Computed values

* Co(NO3)2·2H2O in P21/c: r2SCAN+U+rVV10 isochoric molar heat capacity at 50 K 39 J/(mol K), isochoric molar heat capacity at 100 K 99 J/(mol K), isochoric molar heat capacity at 200 K 165 J/(mol K), isochoric molar heat capacity at 298 K 207 J/(mol K), isochoric molar heat capacity at 600 K 279 J/(mol K), isochoric molar heat capacity at 1000 K 318 J/(mol K)
* MgTiIrAl in F-43m, No. 216: r²SCAN isochoric molar heat capacity at 50 K 16.4 J/(mol K), isochoric molar heat capacity at 100 K 45.2 J/(mol K), isochoric molar heat capacity at 200 K 76.8 J/(mol K), isochoric molar heat capacity at 298 K 88.0 J/(mol K), isochoric molar heat capacity at 600 K 96.4 J/(mol K), isochoric molar heat capacity at 1000 K 98.4 J/(mol K)
* AuRhSnSe3 in Cmcm, No. 63: r²SCAN E_hull 90 meV/atom, crystal binding energy relative to isolated atoms 3.63 eV atom⁻¹, DOS at the Fermi level 0.37 per eV per atom, unrenormalized Sommerfeld coefficient γ0 5.28 mJ/(mol K²), crystal density 7.89 g/cm³, DFT+SOC formation energy -0.342 eV atom⁻¹
* Ni5Cu2 in C2/m, No. 12: PBEsol+DMFT Sommerfeld constant 95.13 mJ/(mol K²)
* ZrNiGeSi in Pmn21, No. 31: PBEsol+DMFT Sommerfeld constant 2.256 mJ/(mol K²)
* La2NiPd4As3 in P-4m2, No. 115: r²SCAN E_hull 86 meV/atom, crystal binding energy relative to isolated atoms 4.64 eV atom⁻¹, DOS at the Fermi level 0.53 per eV per atom, unrenormalized Sommerfeld coefficient γ0 12.5 mJ/(mol K²), crystal density 8.60 g/cm³
* CuV2Se4 in C2/m, No. 12: PBEsol+DMFT Sommerfeld constant 27.510 mJ/(mol K²)
* ThCr2Si2-type SrCo2Si2 in I4/mmm, No. 139: PET-OMat, by thermodynamic integration melting point predicted by a universal machine-learning interatomic potential 1510 K, heat of fusion by a universal potential 117.5 kJ/mol, volume change on melting (universal potential) 10.0 %
* Sc3HfIn4 in Pmma, No. 51: r²SCAN E_hull 43 meV/atom, crystal binding energy relative to isolated atoms 3.94 eV atom⁻¹, DOS at the Fermi level 0.52 per eV per atom, unrenormalized Sommerfeld coefficient γ0 9.92 mJ/(mol K²), crystal density 7.26 g/cm³, DFT+SOC formation energy -0.443 eV atom⁻¹
* Co3Ni2 in R-3m, (11-20) surface, 4.9 Å film: PBEsol+DMFT Sommerfeld constant 114.25 mJ/(mol K²)
* InPd4Sb3 in Imm2, No. 44: PBEsol+DMFT Sommerfeld constant 7.072 mJ/(mol K²)
* NbIrAl in P-62m: r²SCAN E_hull 50 meV/atom, crystal binding energy relative to isolated atoms 6.44 eV atom⁻¹, DOS at the Fermi level 0.41 per eV per atom, unrenormalized Sommerfeld coefficient γ0 2.94 mJ/(mol K²), crystal density 11.08 g/cm³, DFT+SOC formation energy -0.721 eV atom⁻¹